{"formula": "Ca2MgO3", "sg": "P2_1/m", "xc": "r2SCAN", "unit cell volume (Z = 2) [Å³]": 147.5}
{"formula": "ZrTiSi4", "sg": "F222", "xc": "MACE-MPA-0 (machine-learned potential)", "unit cell volume [Å³]": 366.1, "number of formula units Z": 4}
{"formula": "MoPdGe", "sg": "P-62m", "xc": "MACE-MPA-0 (machine-learned potential)", "remark": "doubtful: it relaxed to a cell whose proportions differ from the given one's by over 8%", "unit cell volume [Å³]": 134.4, "number of formula units Z": 3, "volume per atom [Å³]": 14.94}
{"formula": "AlBAs2", "sg": "P-4m2", "xc": "TM", "unit cell volume [Å³]": 71.41, "number of atoms in the cell": 4}
{"formula": "NiSn3", "sg": "P6_3/m", "xc": "r2SCAN", "unit cell volume (8 atoms) [Å³]": 174.4}
{"formula": "SrPdAg4", "sg": "Cmmm", "xc": "r2SCAN", "unit cell volume (Z = 2) [Å³]": 250.9}
{"formula": "WGaAl4", "sg": "P6322", "xc": "r2SCAN", "unit cell volume [Å³]": 181.4, "number of atoms in the cell": 12}
{"formula": "ZrVSi2", "sg": "Pmmm", "xc": "r2SCAN", "unit cell volume (4 atoms) [Å³]": 61.63}
{"formula": "Hg5Te2Br12", "sg": "P1", "xc": "r2SCAN+rVV10", "unit cell volume [Å³]": 628.9, "number of atoms in the cell": 19, "volume per atom [Å³]": 33.10}
{"formula": "In2SnSiO6", "sg": "P31m", "xc": "r2SCAN", "unit cell volume [Å³]": 154.6, "number of formula units Z": 1, "volume per atom [Å³]": 15.46}
{"formula": "Y4AsPS3", "sg": "P-6m2", "xc": "optB88-vdW", "unit cell volume [Å³]": 225.1, "number of atoms in the cell": 9, "volume per atom [Å³]": 25.02}
{"formula": "TaTi3Se6Te2", "sg": "P-6m2", "xc": "rev-vdW-DF2", "unit cell volume [Å³]": 276.7, "number of atoms in the cell": 12, "volume per atom [Å³]": 23.06}
{"formula": "Ni6GaSi", "sg": "P4/mmm", "xc": "r2SCAN", "unit cell volume (8 atoms) [Å³]": 85.92}
{"formula": "LaZrTaO6", "sg": "P-31c", "xc": "r2SCAN", "unit cell volume [Å³]": 259.6, "number of formula units Z": 2, "volume per atom [Å³]": 14.42}
{"formula": "ZnAg3", "sg": "Pm-3m", "xc": "rMS-RPBEl", "unit cell volume [Å³]": 66.11, "number of atoms in the cell": 4}
{"formula": "CsS2", "sg": "I4/mmm", "xc": "PBEsol", "unit cell volume [Å³]": 198.0, "number of formula units Z": 2}